First-principles data

| Crystal | Space group | Case | Theory | Remark | Result |
|---|---|---|---|---|---|
| VP(10-10) (P63/mmc) on top of BAs(110) (F-43m) | - | - | r2SCAN+rVV10 | - | shortest interfacial contact distance 1.91 Å; interface dipole potential step ΔV -0.268 eV |
| spinel ZnGa2O4 | Fd-3m | Al on Zn's site, in the growth that favours it most | r2SCAN with HSE06 band edges | further charges may be stable | energy of defect formation with the Fermi level at the gap centre -1.23 eV |